DFT results

formula  symmetry  method  calculated excess of the optical onset over the energy gap [eV]  direct optical absorption onset E_onset at 10 μm⁻¹ [eV]  direct optical absorption coefficient α at λ = 589 nm [per μm]  photovoltaic efficiency limit of a 0.5 μm film from direct optical transitions [%]
VNbCrO6  P4_2nm  r2SCAN+U shifted to the HSE06 gap  0.25  2.73  0.00  11.8
CuScTeO6  P42nm  r2SCAN shifted to the HSE06 gap  0.26  2.43  0.20  16.5
Sr4P2BrCl  P2/m  r2SCAN+rVV10 shifted to the HSE06 gap  0.15  2.65  0.00  15.3
MgPbCa2Te4  P2/m  r2SCAN shifted to the HSE06 gap + SOC  0.12  2.44  0.00  18.2